DFT results

## orthorhombic ZrTiB₄ (Immm)
PBEsol+DMFT results
Sommerfeld constant: 1.704 mJ/(mol K²)

## monoclinic Mo₂WMn₆Pt₃ (C2/m)
PBEsol+DMFT results
Sommerfeld constant: 88.90 mJ/(mol K²)